formula & symmetry & functional & result & observed \\
\hline
BaSiF6 & #225 & PBEsol & ΔEf -3.5 eV per atom & BaSiF6 (R-3m): formation enthalpy -2894 kJ/mol (298 K) \\
YAgSe2 & C2/m & r2SCAN & static εr 14 & - \\